Calculated properties

Calculations on CrAl [Cmcm] with HSE06 (remark: doubtful: it relaxed to a cell whose proportions differ from the given one's by over 8%) yield a unit cell volume of 133.5 Å³ and a number of formula units Z of 4.
Calculations on YAgW2O8 [P1] with r2SCAN yield a conventional cell volume of 156.5 Å³, a number of atoms in the cell of 12 and a volume per atom of 13.04 Å³.
Calculations on Al2CS [R3m] with SevenNet-l3i5+D3(BJ) (machine-learned potential) yield a volume of the unit cell (hexagonal axes, Z = 3) of 182.7 Å³.
Calculations on Cu2CoSiS4 [Pc] with r²SCAN+rVV10 (remark: not the ground state) yield a conventional cell volume of 278.6 Å³, a number of atoms in the cell of 16 and a volume per atom of 17.41 Å³.
With optB88-vdW, we obtain for NaYF2I2 [R3m] a unit cell volume (hexagonal axes) of 474.9 Å³ and a number of formula units Z of 3.
With EAM (force field), we obtain for L10 PdFe a conventional cell volume (Z = 1) of 26.73 Å³ and a volume per atom of 13.36 Å³.
Calculations on Ba2PdSi3 [Fmmm] with r2SCAN yield a volume of the conventional unit cell (48 atoms) of 1234 Å³.
Calculations on chalcopyrite CuInS2 [I-42d] with PBE yield a unit-cell volume of 349.6 Å³ and a number of atoms in the cell of 16.
With optB86b-vdW, we obtain for TlGeI3 [R3m] a conventional cell volume (hexagonal axes) of 618.0 Å³ and a number of formula units Z of 3.
With PET-OMat-S (machine-learned potential), we obtain for LiAgRuH6 [P-6m2] a cell volume V of 92.38 Å³, a number of formula units Z of 1 and a volume per atom of 10.26 Å³.
With LDA, we obtain for Mn3Ga [P63/mmc] a unit cell volume of 87.26 Å³ and a number of atoms in the cell of 8.
Calculations on CaIr3B2 [P6/mmm] with r2SCAN yield a unit-cell volume (Z = 1) of 79.56 Å³.
Calculations on Lu6UO12 [R-3] with PBEsol yield a cell volume V (hexagonal axes, 57 atoms) of 750.3 Å³ and a volume per atom of 13.16 Å³.
With PBE, we obtain for Sm2CrB2 [P42/mnm] a unit cell volume (Z = 4) of 353.2 Å³ and a volume per atom of 17.66 Å³.
With r2SCAN, we obtain for rocksalt ZrP a volume of the conventional unit cell of 148.2 Å³ and a number of formula units Z of 4.
Calculations on Pb2MnO4 [P-421c] with RPBE yield a volume of the conventional unit cell (56 atoms) of 933.5 Å³.
With LDA, we obtain for SnGeTe2 [Pm] a volume of the unit cell of 112.1 Å³ and a number of formula units Z of 1.
With r2SCAN, we obtain for Ni2CuAl4 [R-3m] a unit cell volume (hexagonal axes) of 279.5 Å³, a number of formula units Z of 3 and a volume per atom of 13.31 Å³.
With PBEsol, we obtain for KRb3Ta4O12 [Cm] a volume of the unit cell of 653.4 Å³ and a number of formula units Z of 2.
Calculations on thortveitite-type In2Ge2O7 with PBE yield a volume of the unit cell of 297.3 Å³ and a number of atoms in the cell of 22.
Calculations on Rb2BaNpSe4 [P2/m] with r²SCAN+rVV10 yield a unit cell volume of 274.2 Å³ and a number of atoms in the cell of 8.
With r²SCAN+rVV10, we obtain for MgPd2In2 [P-3m1] a cell volume (Z = 1) of 95.30 Å³.
With r²SCAN+D3(BJ)-ATM, we obtain for SrCaRh2Sn2 [Imma] a unit cell volume of 580.7 Å³, a number of formula units Z of 4 and a volume per atom of 24.19 Å³.
Calculations on CaAg8Zn4 [I4/mmm] with PBEsol yield a conventional cell volume (Z = 2) of 439.1 Å³.